MgInFeCl6 in P312 / MACE-MPA-0 (machine-learned potential) / single-crystal elastic constant C44 9.85 GPa / Poisson's ratio from the Hill-averaged bulk and shear moduli 0.042 / isotropic aggregate V$_P$ 2.737 km/s / shear sound speed (polycrystalline) 1.893 km/s / elastic Debye temperature θ$_D$ 207.0 K